Calculated properties

We ran r2SCAN on orthorhombic Sr2CdP2 (space group No. 59) and found that its unit cell volume (Z = 2) is 270.1 Å³.